First-principles data

Formula & Space group & Method & Conduction-band effective mass [m0] \\
\hline
tetragonal K$_{2}$NaOI & P4/mmm, tetragonal & r2SCAN+rVV10 & 0.37 \\